First-principles data

Within PBEsol+DMFT at 600 K, LaFeBr [P-3m1] (double counting: following, kelvin: 600) is found to have a magnetic-ion character at the poorer band edge in DMFT, set to 0 if gapless or if a wide band determines the gap of 0.0 % and an electronic heat capacity coefficient by DMFT of 19.2 mJ/(mol K²).
CdTi2S4 [Fd-3m] (double counting: fixed, kelvin: 600) was studied in PBEsol+DMFT at 600 K with a fixed double counting, where its magnetic-ion character at the poorer band edge in DMFT, set to 0 if gapless or if a wide band determines the gap equals 0.0 % and its electronic heat capacity coefficient by DMFT equals 30.8 mJ/(mol K²).
trigonal YFeI [P3̄m1] (double counting: following, kelvin: 600) was studied in PBEsol+DMFT at 600 K, where its magnetic-ion character at the poorer band edge in DMFT, set to 0 if gapless or if a wide band determines the gap equals 0.0 % and its electronic heat capacity coefficient by DMFT equals 14.1 mJ/(mol K²).
Within PBEsol+DMFT at 600 K with a fixed double counting, monoclinic AgV₂S₄ [C2/m] (double counting: fixed, kelvin: 600) is found to have a magnetic-ion character at the poorer band edge in DMFT, set to 0 if gapless or if a wide band determines the gap of 0.0 % and an electronic heat capacity coefficient by DMFT of 53.2 mJ/(mol K²).
NiAs-type CoSe [P63/mmc] (double counting: fixed, kelvin: 600) was studied in PBEsol+DMFT at 600 K with a fixed double counting, where its magnetic-ion character at the poorer band edge in DMFT, set to 0 if gapless or if a wide band determines the gap equals 0.0 % and its electronic heat capacity coefficient by DMFT equals 14.8 mJ/(mol K²).
Ti2SeS2 [Immm] (double counting: fixed, kelvin: 600) was studied in PBEsol+DMFT at 600 K with a fixed double counting, where its magnetic-ion character at the poorer band edge in DMFT, set to 0 if gapless or if a wide band determines the gap equals 0.0 % and its electronic heat capacity coefficient by DMFT equals 10.0 mJ/(mol K²).
In the lab, SrRuO3 (Pnma) shows a Sommerfeld coefficient of 33 mJ/(mol K²). cubic SrRuO3 [Pm-3m] (double counting: following, kelvin: 600) was studied in PBEsol+DMFT at 600 K, where its magnetic-ion character at the poorer band edge in DMFT, set to 0 if gapless or if a wide band determines the gap equals 0.0 % and its electronic heat capacity coefficient by DMFT equals 39.5 mJ/(mol K²).
Within PBEsol+DMFT at 600 K, orthorhombic perovskite PbRuO₃ [Pnma] is found to have a magnetic-ion character at the poorer band edge in DMFT, set to 0 if gapless or if a wide band determines the gap of 0.0 % and an electronic heat capacity coefficient by DMFT of 26.5 mJ/(mol K²).
trigonal AgV₃S₆ [P31m] (double counting: fixed, kelvin: 600) was studied in PBEsol+DMFT at 600 K with a fixed double counting, where its magnetic-ion character at the poorer band edge in DMFT, set to 0 if gapless or if a wide band determines the gap equals 0.0 % and its electronic heat capacity coefficient by DMFT equals 81 mJ/(mol K²).
hexagonal NiTa₃S₆ [P6₃/mcm] (double counting: fixed, kelvin: 600) was studied in PBEsol+DMFT at 600 K with a fixed double counting, where its magnetic-ion character at the poorer band edge in DMFT, set to 0 if gapless or if a wide band determines the gap equals 0.0 % and its electronic heat capacity coefficient by DMFT equals 37 mJ/(mol K²).